formula & space group & functional & cell volume (Z = 2) [Å³] \\
\hline
CuPtAsO6 & P-31c, #163 & r2SCAN & 182.5 \\